| crystal | symmetry | system | method | work function [eV] |
|---|---|---|---|---|
| (10-11) Ga<sub>3</sub>Ca<sub>3</sub>Ge<sub>3</sub>O<sub>14</sub> surface | P321, No. 150 | Ca-terminated, with O beneath | r²SCAN | 4.43 |
| (101) Ta<sub>2</sub>Si surface | I4/mcm, No. 140 | - | r²SCAN | 3.98 |